Calculated properties

[r2SCAN] La3 Sn2 Zn1 (Pnma, No. 62): EFG V_zz (Zn) = -0.89 ×10²¹ V/m², asymmetry parameter of the electric field gradient at Zn = 0.42, Zn quadrupolar coupling constant C_Q (absolute value) = 2.63 MHz, highest ν_NQR(Zn) = 0.764 MHz